DFT results

crystal  symmetry  functional  elastic stiffness coefficient c44 [GPa]  isotropic Poisson ratio (VRH)  polycrystalline longitudinal sound velocity [km s⁻¹]  S-wave velocity of the polycrystalline material [km s⁻¹]  elastic-constant Debye temperature T_D [K]
hexagonal AgRbSe  #194  PET-OMat-S+D3(BJ) (machine-learned potential)  14.45  0.258  3.240  1.850  199.1
tetragonal AgMgRbTe2  #119  SevenNet-0 (machine-learned potential)  3.58  0.301  2.023  1.078  111.2